When S<sub>2</sub>Si in P2<sub>1</sub>/c is calculated with r2SCAN+rVV10, the average electron effective mass is 0.59 mₑ. When CoO<sub>6</sub>PdSr<sub>2</sub> in P-1 is calculated with r2SCAN+U, the average electron effective mass is 7.70 mₑ. We ran r2SCAN meta-GGA on Sr2YBiO6 in P21/c and found that its average electron effective mass is 0.67 mₑ. When ClFNa in I4/mmm (+0.8% (110) biaxial strain) is calculated with mBEEF, the average electron effective mass is 1.21 mₑ. When BaBi<sub>2</sub>Cu<sub>2</sub>S<sub>6</sub>Sr in Amm2 is calculated with MS2 (remark: doubtful), the average electron effective mass is 0.42 mₑ. When As<sub>2</sub>Cs<sub>2</sub>Ga<sub>2</sub>O in C2/m is calculated with DFT (PBEsol), the average electron effective mass is 0.27 mₑ. When Cs<sub>2</sub>O<sub>4</sub>PTl in Imm2 is calculated with r2SCAN meta-GGA (remark: doubtful), the average electron effective mass is 0.93 mₑ. We ran r2SCAN+rVV10 on C<sub>6</sub>H<sub>12</sub>CaN<sub>4</sub>O<sub>9</sub>S<sub>2</sub> in P-1 and found that its average electron effective mass is 6.30 mₑ. When LiGaSeS in I212121 is calculated with rev-vdW-DF2, the average electron effective mass is 0.27 mₑ. When C6H8N2NiO4S in Cmcm is calculated with r2SCAN+rVV10, the average electron effective mass is 32.00 mₑ. When CaF<sub>6</sub>Rb<sub>2</sub>V in Fm-3m is calculated with r2SCAN+U, the average electron effective mass is 0.50 mₑ. When C<sub>8</sub>H<sub>20</sub>BiCuI<sub>5</sub>N in P-1 is calculated with r2SCAN+rVV10, the average electron effective mass is 2.60 mₑ.